Simulation summary

crystal	space group	system	theory	remark	result
CuAg2Pt	Cmmm, #65	-	r2SCAN	-	calculated band gap 0.0 eV
LiNaS	P-62m, #189	-	HSE06	-	calculated band gap 4.2 eV
Nb1.875Bi0.125O5	C2/c	random alloy	HSE06	-	calculated band gap 3.3 eV
Zn2Ni3La2	C2/m, #12	-	r2SCAN	-	occupation n_5d per La atom 2.4; occupied La 5d band center relative to the Fermi level -2.22 eV; occupation n_4f per La atom 0.2; occupied La 4f band center relative to the Fermi level -1.71 eV; occupation n_3d per Ni atom 8.9; occupied Ni 3d band center relative to the Fermi level -1.87 eV
Cu3PdLa4	Pmm2, #25	-	PBEsol	-	bulk modulus B0 54 GPa
wurtzite GaP	P63mc	P vacancy, in the growth that favours it most	r2SCAN with HSE06 band edges	further charges may be stable	E_f(q = +3, EF = E_VBM) 1.93 eV; E_f(q = +2, EF = E_VBM) 1.95 eV; E_f(q = +1, EF = E_VBM) 1.87 eV; E_f(q = 0, EF = E_VBM) 2.94 eV; E_f(q = -1, EF = E_VBM) 3.94 eV; E_f(q = -2, EF = E_VBM) 5.67 eV
Pd2MnTe6	C2/m, #12	-	r2SCAN+rVV10	-	formation energy -0.3 eV/atom
MgLi2Si	P-43m, #215	boron substituting for silicon (B_Si)	HSE06	-	(0/-) CTL above the VBM 0.00 eV; (0/-) CTL below the CBM 0.49 eV
CuK2As	Cmcm, #63	holes	HSE06 + spin-orbit coupling	-	thermoelectric power (TEP) at 600 K with doping of 1e+18 per cubic centimetre 722 μV/K; thermoelectric power (TEP) at 600 K with doping of 1e+19 per cubic centimetre 524 μV/K; thermoelectric power (TEP) at 600 K with doping of 1e+20 per cubic centimetre 330 μV/K; thermoelectric power (TEP) at 600 K with doping of 1e+21 per cubic centimetre 159 μV/K
AlPt3Pd12	P4/mmm, #123	-	r2SCAN	-	mean Bader charge on palladium atoms -0.09 e; mean Bader charge on platinum atoms -0.23 e; mean Bader charge on aluminum atoms 1.83 e
ZrGeSb	P4/nmm, #129	-	r2SCAN	-	Zr RMS displacement per axis at 298 K 0.062 Å; Ge RMS displacement per axis at 298 K 0.074 Å; Sb RMS displacement per axis at 298 K 0.073 Å
PtSr2Ba2	P4/mmm, #123	-	r2SCAN	-	worst-axis ρ0λ 34.9 ×10⁻¹⁶ Ω m²